Computed values

crystal & space group & case & theory & result \\
\hline
KTlBr$_{2}$ & #123 & - & r²SCAN+rVV10 & ΔH$_{f}$ -1.45 eV atom⁻¹ \\
NbAl & #65 & - & r2SCAN meta-GGA & bulk resistivity times mean free path along the axis where the product is largest 14.6 ×10⁻¹⁶ Ω m² \\
Y$_{2}$Ga$_{3}$Sn & #25 & - & r2SCAN meta-GGA & imaginary part of the interband dielectric function at 0.5 eV 4.7; imaginary part of the interband dielectric function at 0.75 eV 5.2; imaginary part of the interband dielectric function at 1 eV 7.8; imaginary part of the interband dielectric function at 1.25 eV 15; imaginary part of the interband dielectric function at 1.5 eV 24; imaginary part of the interband dielectric function at 2 eV 36 \\
Ba$_{2}$AuP$_{3}$ & #14 & - & r²SCAN+rVV10 & calculated E$_{g}$^dir (with SOC) 0.59 eV \\
WNi$_{2}$RhPt$_{2}$ & #26 & - & r2SCAN meta-GGA & magnetic moment 0.07 μ_B/atom \\
AgTeSe2 & I4mm & - & r2SCAN meta-GGA & average QTAIM atomic volume of Ag 20.3 Å³; average QTAIM atomic volume of Te 26.2 Å³; average QTAIM atomic volume of Se 25.3 Å³ \\
NaTbSe2 & R-3m & holes & r²SCAN+SOC & maximum power factor divided by relaxation time at room temperature with a Seebeck coefficient magnitude of at least 100 μV/K 7.3 ×10¹⁰ W/(m K² s) \\
CuBTe$_{2}$ & #122 & (110) surface plane & r2SCAN meta-GGA & E$_{vac}$ − E$_{VBM}$ 4.85 eV \\